First-principles data

With HSE06, we obtain for HfAgPtPd in Pmmm a DOS near EF (about ±0.2 eV) of 0.652 states/eV per atom and an avg. Fermi velocity vF of 4.045 10⁵ m/s.